Computed values

When Sr3YAl8 (R3m) is calculated with r²SCAN, the mean Bader basin volume (Sr) is 19.1 Å³, the mean Bader basin volume (Y) is 18.5 Å³ and the mean Bader basin volume (Al) is 24.3 Å³. We ran r²SCAN on PrAlO3 (praseodymium aluminate) (R-3c) and found that its mean Bader basin volume (Pr) is 15.6 Å³, its mean Bader basin volume (Al) is 3.1 Å³ and its mean Bader basin volume (O) is 11.7 Å³.